Simulation summary

When Cd3Hg2SeTe4 (#160) is calculated with Stillinger-Weber (force field), the volume of the unit cell (hexagonal axes, 30 atoms) is 977.4 Å³ and the volume per atom is 32.58 Å³.

When Mg2Pd3Sn (P-3m1) is calculated with r2SCAN+SOC, the volume of the unit cell is 98.30 Å³, the number of atoms in the cell is 6 and the volume per atom is 16.38 Å³.